DFT results

Ta2Mn3Al (space group #166) | r2SCAN with spin-orbit coupling in second variation | r2SCAN m_orb at the site with the largest local moment -0.013 Bohr magnetons